Computed values

crystal  space group  method  remark  net spin moment [μ_B/atom]
zinc-blende SrO  F-43m  r²SCAN  -  0.00
VP2O7  Ama2  PBE  -  0.10
CsNaZrSe3  Cmcm  r²SCAN  -  0.00
tetragonal CdGeLi₂Se₄  No. 82  HSEsol  -  0.00
rhombohedral CoMnNi₃Sc  No. 160  r²SCAN  -  1.16
NaGaO2  Pna21  HSE06  -  0.00
tetragonal Ba₂O₆TiV  No. 107  r²SCAN  -  0.00
rhombohedral B₃BeLiN₄  No. 160  PBE  -  0.00
hexagonal CuSn₃Ti₅  No. 193  r²SCAN  -  0.26
SrSiAs2  I-42d  r2SCANh  -  0.00
rhombohedral Li₅Si₂Sr  No. 166  r²SCAN  -  0.00
trigonal Al₂Fe₉Ti₇  No. 164  r²SCAN  the magnetic order is undecided  0.07